First-principles data

rhombohedral As5InSn4 [R3m] / r²SCAN+rVV10 / electron effective mass: 0.13 electron masses
I41/amd ScVO4(100) covered by P21/m V2O5(001) / r²SCAN+rVV10 / work of separation: 0.467 J/m² / shortest distance across: 2.39 Å / interface dipole: -0.728 eV
monoclinic Cl5LaNaTl [C2/c] / r²SCAN+rVV10 / field gradient Vzz (La): 7.88 ×10²¹ V/m² / field gradient's asymmetry (La): 0.91 / quadrupole coupling size (La): 39.3 MHz / highest NQR line (La): 7.66 MHz
monoclinic As2FeNaO7 [P21/c] / r²SCAN+U / mean surface energy of the equilibrium shape: 0.61 J/m² / share of the equilibrium shape on its main form of face: 33 % / flatness of the equilibrium shape: 1.51 / elongation of the equilibrium shape: 1.14 / sphericity of the equilibrium shape: 0.89 / formation energy of a 5 nm particle: -1.582 eV per atom
CaIrO3-type magnesium metagermanate, ε_biax = -0.5% in the (001) plane / rigid-ion Morse (force field) / energy relative to the unstrained cell: 0.593 meV/atom / mean in-plane stress, positive in tension: -2.072 GPa
tetragonal CeN2TeTh [I4mm] / r2SCAN meta-GGA / theoretical least direct gap: 0.94 eV / theoretical band gap with spin-orbit coupling: 0.56 eV
Bi2S3 [R-3m] / r²SCAN with spin–orbit coupling (remark: The undoped crystal's own electrons and holes change the coefficient by 10 μV/K or more up to 10¹⁹ per cm³ at 600 K and up to 10²⁰ at 900 K, and the second set's often at heavier doping and lower temperature too. Those values, of which some even have their sign reversed, hang on the gap, and on giving electrons and holes the same relaxation time. r2SCAN usually makes a gap too narrow. HSE06 gives these bands a gap of 0.61 eV) / undoped conductivity over relaxation time (300 K): 0.00066 ×10¹⁸ per Ω m s / undoped conductivity over relaxation time (600 K): 0.10 ×10¹⁸ per Ω m s / undoped conductivity over relaxation time (900 K): 0.75 ×10¹⁸ per Ω m s
monoclinic Ag2AuGa8 [C2/m] / r2SCAN meta-GGA / states at the Fermi level: 0.29 per eV per atom